Q: What does r2SCAN meta-GGA give for SrPdZnSn2 in No. 129?
A: The mean Bader charge (Sr) is 1.41 e, the mean Bader charge (Pd) is -1.00 e, the mean Bader charge (Zn) is -0.08 e and the mean Bader charge (Sn) is -0.16 e.

Task: estimate the r²SCAN+rVV10 result for CsRb2Sb2Br9 in No. 164.
Answer: mean Bader charge (Cs) 0.87 e, mean Bader charge (Rb) 0.89 e, mean Bader charge (Sb) 1.40 e and mean Bader charge (Br) -0.61 e

Q: What does r²SCAN+rVV10 give for Mg2Al2Se5 in P-3m1?
A: The mean Bader charge (Mg) is 1.68 e, the mean Bader charge (Al) is 2.21 e and the mean Bader charge (Se) is -1.56 e.

Task: estimate the r²SCAN+U+rVV10 result for RbAgCuCl5 in C2/c.
Answer: mean Bader charge (Rb) 0.87 e, mean Bader charge (Ag) 0.85 e, mean Bader charge (Cu) 0.97 e and mean Bader charge (Cl) -0.54 e